ZrPt$_6$Ga intermetallic (P4/mmm) by r²SCAN → zz component of the Zr electric-field-gradient tensor in its principal axis system 0.35 ×10²¹ V/m², asymmetry parameter of the electric field gradient at Zr 0.00, modulus of the zirconium nuclear quadrupole coupling e²Qq/h 1.50 MHz, highest Zr NQR frequency 0.451 MHz, zz component of the Ga electric-field-gradient tensor in its principal axis system 0.04 ×10²¹ V/m²
Bi$_6$MgO$_8$(SO$_4$)$_2$ (C2) by r²SCAN → zz component of the Mg electric-field-gradient tensor in its principal axis system -4.40 ×10²¹ V/m², asymmetry parameter of the electric field gradient at Mg 0.10, modulus of the magnesium nuclear quadrupole coupling e²Qq/h 21.2 MHz, highest Mg NQR frequency 6.33 MHz, zz component of the S electric-field-gradient tensor in its principal axis system -2.34 ×10²¹ V/m², asymmetry parameter of the electric field gradient at S 0.51
C$_{15}$H$_{15}$N$_3$O$_3$S (P$\bar{1}$) by r²SCAN+rVV10 → zz component of the S electric-field-gradient tensor in its principal axis system -2.63 ×10²¹ V/m², asymmetry parameter of the electric field gradient at S 0.29, modulus of the sulfur nuclear quadrupole coupling e²Qq/h 4.41 MHz, highest S NQR frequency 2.23 MHz
Ni$_5$Ru intermetallic (Cmmm) by r²SCAN → zz component of the Ru electric-field-gradient tensor in its principal axis system 0.28 ×10²¹ V/m², asymmetry parameter of the electric field gradient at Ru 0.82, modulus of the ruthenium nuclear quadrupole coupling e²Qq/h 3.11 MHz, highest Ru NQR frequency 0.846 MHz
RaHf(PO$_4$)$_2$ (C2/m) by r²SCAN → zz component of the P electric-field-gradient tensor in its principal axis system -2.76 ×10²¹ V/m², asymmetry parameter of the electric field gradient at P 0.07
scandium rhodium fluoride (ScRhF$_6$) (R$\bar{3}$) by r²SCAN → zz component of the Sc electric-field-gradient tensor in its principal axis system -0.64 ×10²¹ V/m², asymmetry parameter of the electric field gradient at Sc 0.00, modulus of the scandium nuclear quadrupole coupling e²Qq/h 3.38 MHz, highest Sc NQR frequency 0.724 MHz, zz component of the Rh electric-field-gradient tensor in its principal axis system 0.45 ×10²¹ V/m², asymmetry parameter of the electric field gradient at Rh 0.00
cesium yttrium bismuth sulfide (Cs$_2$Y$_2$Bi$_2$S) (I4/mmm) by r²SCAN+rVV10 → zz component of the Cs electric-field-gradient tensor in its principal axis system -3.60 ×10²¹ V/m², asymmetry parameter of the electric field gradient at Cs 0.00, modulus of the cesium nuclear quadrupole coupling e²Qq/h 0.298 MHz, highest Cs NQR frequency 0.064 MHz, zz component of the Y electric-field-gradient tensor in its principal axis system -7.71 ×10²¹ V/m², asymmetry parameter of the electric field gradient at Y 0.98
calcium platinum antimonide (CaPtSb) (Pnma) by r²SCAN → zz component of the Ca electric-field-gradient tensor in its principal axis system 0.32 ×10²¹ V/m², asymmetry parameter of the electric field gradient at Ca 0.29, modulus of the calcium nuclear quadrupole coupling e²Qq/h 0.317 MHz, highest Ca NQR frequency 0.067 MHz, zz component of the Sb electric-field-gradient tensor in its principal axis system 10.5 ×10²¹ V/m², asymmetry parameter of the electric field gradient at Sb 0.11
BaCu$_2$GaAl$_2$ intermetallic (Cmcm) by r²SCAN → zz component of the Al electric-field-gradient tensor in its principal axis system 2.27 ×10²¹ V/m², asymmetry parameter of the electric field gradient at Al 0.63, modulus of the aluminum nuclear quadrupole coupling e²Qq/h 8.03 MHz, highest Al NQR frequency 2.26 MHz
Cs$_3$Mn$_2$Br$_2$Cl$_5$ (I4/mmm) by r²SCAN+U+rVV10 → zz component of the Mn electric-field-gradient tensor in its principal axis system -0.95 ×10²¹ V/m², asymmetry parameter of the electric field gradient at Mn 0.00, modulus of the manganese nuclear quadrupole coupling e²Qq/h 7.54 MHz, highest Mn NQR frequency 2.26 MHz, zz component of the Br electric-field-gradient tensor in its principal axis system 12.8 ×10²¹ V/m², asymmetry parameter of the electric field gradient at Br 0.00
CsPmSnS3 (P21/m) by r²SCAN+rVV10 → zz component of the Cs electric-field-gradient tensor in its principal axis system -9.24 ×10²¹ V/m², asymmetry parameter of the electric field gradient at Cs 0.32, modulus of the cesium nuclear quadrupole coupling e²Qq/h 0.767 MHz, highest Cs NQR frequency 0.163 MHz, zz component of the Sn electric-field-gradient tensor in its principal axis system -13.4 ×10²¹ V/m², asymmetry parameter of the electric field gradient at Sn 0.01
Cs2SnP2 (Ibam) by r²SCAN+rVV10 → zz component of the P electric-field-gradient tensor in its principal axis system -8.16 ×10²¹ V/m², asymmetry parameter of the electric field gradient at P 0.70